Calculated properties

CdPbSe2Te2Zn2 in No. 8 was studied in GGA-PBEsol, where its cell volume V equals 433.3 Å³ and its number of atoms in the cell equals 16.
Al2Os in No. 139 was studied in GGA-PBEsol, where its cell volume V (6 atoms) equals 82.62 Å³.
Within r²SCAN, ScNbO4 in I41/a is found to have a cell volume V of 262.2 Å³ and a number of atoms in the cell of 24.
Hg2SnSe2Te in Imm2 was studied in GGA-PBEsol, where its cell volume V equals 303.3 Å³ and its number of formula units Z equals 2.
Within MACE-MPA-0 (machine-learned potential), Al4Cd3Ga4LiTi4 in No. 42 is found to have a cell volume V of 1055 Å³, a number of atoms in the cell of 64 and a volume per atom of 16.48 Å³.
Within GGA-PBEsol, GeSi7 in No. 35 is found to have a cell volume V of 344.1 Å³, a number of formula units Z of 2 and a volume per atom of 21.51 Å³.
Cu4Hg2SnGeTe8 in Amm2 was studied in MACE-MPA-0 (machine-learned potential), where its cell volume V (32 atoms) equals 979.8 Å³ and its volume per atom equals 30.62 Å³.
Within r²SCAN, sodium tetratitanate (Na2Ti4O9) in No. 12 is found to have a cell volume V of 737.4 Å³ and a number of formula units Z of 4.
CuRhScSi2 in No. 22 was studied in PET-MAD-S 1.6 (machine-learned potential), where its cell volume V (20 atoms) equals 298.2 Å³.
ClNdSe in No. 14 was studied in r2SCAN+rVV10, where its cell volume V equals 347.0 Å³, its number of atoms in the cell equals 12 and its volume per atom equals 28.92 Å³.
Ir2Ta in No. 65 was studied in GGA-PBEsol, where its cell volume V (12 atoms) equals 180.7 Å³.
K3Li5S4 in No. 215 was studied in GGA-PBEsol, where its cell volume V equals 271.0 Å³ and its number of formula units Z equals 1.
Within MACE-MPA-0 (machine-learned potential), Sn2Sb2Te5 in Cm is found to have a cell volume V (Z = 2) of 628.7 Å³ and a volume per atom of 34.93 Å³.
Within GGA-PBEsol, CoCu2Ti in P4mm is found to have a cell volume V (Z = 1) of 48.42 Å³.
As2Ba2Mg2O in No. 194 was studied in PET-OMat-S (machine-learned potential), where its cell volume V (Z = 2) equals 359.3 Å³.
Within r2SCAN+rVV10, CsCdCmSe3 in No. 63 is found to have a cell volume V of 764.9 Å³ and a number of atoms in the cell of 24.
Within r²SCAN, Cd5Mg3Se4Te4 in No. 160 is found to have a cell volume V (hexagonal axes, 48 atoms) of 1495 Å³.
Within r²SCAN, IrS4 in No. 12 is found to have a cell volume V (Z = 4) of 395.2 Å³ and a volume per atom of 19.76 Å³.
Within MACE-MPA-0 (machine-learned potential), palladium(II) sulfide (PdS) in No. 194 is found to have a cell volume V (4 atoms) of 66.77 Å³.
BaO3Ta in No. 221 was studied in PBEsol+U, where its cell volume V (5 atoms) equals 67.52 Å³.
Within GGA-PBEsol, Cd3P8Zn in No. 21 is found to have a cell volume V of 498.1 Å³, a number of formula units Z of 2 and a volume per atom of 20.75 Å³.
Cl2KRb in No. 225 was studied in HSE, where its cell volume V (16 atoms) equals 473.0 Å³ and its volume per atom equals 29.56 Å³.
Ba2S5Zr2 in No. 123 was studied in SevenNet-0 (machine-learned potential), where its cell volume V equals 237.3 Å³, its number of atoms in the cell equals 9 and its volume per atom equals 26.37 Å³.
Within r²SCAN, Al2B2Cr2Ir in No. 65 is found to have a cell volume V (14 atoms) of 146.6 Å³.
Within PBE+D3(BJ), Mo2SnTe8W in No. 6 is found to have a cell volume V of 305.4 Å³ and a number of atoms in the cell of 12.
Within rev-vdW-DF2, S3Sb2Si2Te3 in No. 1 is found to have a cell volume V of 281.3 Å³ and a number of formula units Z of 1.
CoSc2Zr in No. 62 was studied in r²SCAN, where its cell volume V (16 atoms) equals 322.6 Å³ and its volume per atom equals 20.16 Å³.
Within r²SCAN, IrMo in No. 123 is found to have a cell volume V (2 atoms) of 29.48 Å³.
AuIn4Sb5 in No. 82 was studied in r2SCAN+D3(BJ), where its cell volume V equals 664.9 Å³ and its number of atoms in the cell equals 20.
Sr3CaPd in Cm was studied in r²SCAN, where its cell volume V (20 atoms) equals 817.0 Å³ and its volume per atom equals 40.85 Å³.
Sc2ZnC in P63/mmc was studied in BEEF-vdW, where its cell volume V equals 141.1 Å³ and its number of atoms in the cell equals 8.
Within HSE, AsGaN3Sc3 in No. 156 is found to have a cell volume V (Z = 1) of 128.6 Å³.